r²SCAN run on Sc6S5 (R-3m) finished: conventional cell volume (hexagonal axes) = 619.7 Å³, number of formula units Z = 3
r²SCAN run on Ti2WB2 (P4/mbm) finished: conventional cell volume (10 atoms) = 114.8 Å³
PW91 run on ordered Ta0.5Nb0.5VO5 (Pm) finished: conventional cell volume (14 atoms) = 186.9 Å³
r²SCAN run on WInO4 (P-3m1) finished: conventional cell volume (12 atoms) = 220.1 Å³, volume per atom = 18.34 Å³
r2SCAN+U run on CaNi(SO4)2 (C2/m) finished: conventional cell volume (Z = 2) = 290.9 Å³, volume per atom = 12.12 Å³
rMS-RPBEl run on Pt3ZrO (Pm-3m) finished: conventional cell volume (5 atoms) = 78.43 Å³
PET-OMat-S (machine-learned potential) run on Ni2AgCuSn4 (P2/m) finished: conventional cell volume = 154.8 Å³, number of formula units Z = 1
vdW-DF2 run on In3Al6BC2 (C2/m) finished: conventional cell volume (24 atoms) = 434.7 Å³
PBEsol run on HfZr2N (Immm) finished: conventional cell volume = 140.9 Å³, number of atoms in the cell = 8
r²SCAN run on B2 ZrRu (Pm-3m) finished: conventional cell volume (2 atoms) = 34.62 Å³
r²SCAN run on V12PdGe3 (Pmmm) finished: conventional cell volume = 214.2 Å³, number of atoms in the cell = 16
LDA run on InTe2 (P-3m1) finished: conventional cell volume (3 atoms) = 85.71 Å³
HSE06+D3 run on SnTeS4 (P2/m) finished: conventional cell volume = 145.2 Å³, number of atoms in the cell = 6
vdW-DF3-opt2 run on Hf3ZrIr4Sb4 (P-42m) finished: conventional cell volume = 257.4 Å³, number of formula units Z = 1
PBEsol run on Sn2In2Te5 (Cm) finished: conventional cell volume = 556.0 Å³, number of atoms in the cell = 18
r²SCAN run on Fe6Sn23 (Fm-3m) finished: conventional cell volume (116 atoms) = 2673 Å³
r2SCAN+U run on CuV6O15 (P1) finished: conventional cell volume = 524.0 Å³, number of formula units Z = 2
r2SCAN+U run on Li4Fe4MoO10 (C2/m) finished: conventional cell volume (Z = 2) = 368.2 Å³
LAK run on GePbC2 (P-4m2) finished: conventional cell volume (Z = 1) = 62.58 Å³
PBEsol run on ordered Mg0.25Hg0.75S (Pm) finished: conventional cell volume = 197.8 Å³, number of atoms in the cell = 8
r²SCAN run on Pt2HfSn (Cmcm) finished: conventional cell volume (16 atoms) = 301.4 Å³
r2SCAN+D3(BJ) run on WMo2ReS8 (Cm) finished: conventional cell volume = 428.7 Å³, number of atoms in the cell = 24, volume per atom = 17.86 Å³
r²SCAN run on LiMn2Hg (Fm-3m) finished: conventional cell volume (Z = 4) = 266.2 Å³
PBEsol run on TbDy2Pd (Pnma) finished: conventional cell volume (16 atoms) = 417.9 Å³